Cu4GaTaO8 (space group I-4m2) by r2SCAN (remark: another spin order may be lower) => magnetic moment 4.00 μB per formula unit
YbGeF7 (space group P2_1) by r2SCAN => total spin moment 1.00 μB/formula unit
Cs2NaFe3F12 (space group C2/m) by PBE+U (remark: another spin order may be lower) => total magnetic moment per formula unit 5.00 μB
MnNi3Ga2 (space group P-3m1) by LDA (remark: other calculations of this phase find no net moment) => net magnetic moment 3.84 μB per formula unit